Simulation summary

formula; symmetry; case; theory; γ_surf [J/m2]; experiment
(0 1 0) C2 Cs1 O4 Rb1 surface; P2_1/c; -; r2SCAN+rVV10; 0.30; -
(0 1 0) As2 Ge1 surface; Pmc2_1; -; DFT-r2SCAN; 0.04; -
ZrNb4Mn5; P4/mmm; (101) surface, 11.9 Å film; DFT-PBEsol; 2.93; -
(11-20) O12 Sn4 Ti1 Zr3 surface; R3m; -; DFT-r2SCAN; 1.48; -
(1 1 0) Co1 N1 surface; F-43m; outermost layer half a layer of Co1 N1, subsurface Co1 N1; DFT-r2SCAN; 1.61; -
(1 1 4) Ca1 O4 Re1 surface; I4_1/a; -; DFT-r2SCAN; 0.72; -
(0 1 0) Sc7 Y3 surface; C2/m; 7.0 Å slab; DFT-PBEsol; 1.19; -
(1 0 3) Ba1 Ge2 Rh2 surface; I4/mmm; outermost layer Rh, subsurface Ge; DFT-r2SCAN; 1.03; -
(1 1 2) Ge2 N6 Sr5 surface; C2/c; -; DFT-r2SCAN; 0.91; -
Nb3N; Pnma; (010) surface; DFT (LDA); 2.75; -
SiC; P3m1; (11-20) surface, ending in SiC over SiC; DFT-r2SCAN; 3.06; SiC (hexagonal, P63mc): mean surface energy 3 J/m²
Ca10(PO4)6Te; P-3; (10-11) surface, ending in O (out of CaO2) over Ca (out of CaO), O (out of CaO), O, PO, CaO (out of CaO2) and PO2; DFT-r2SCAN; 1.06; -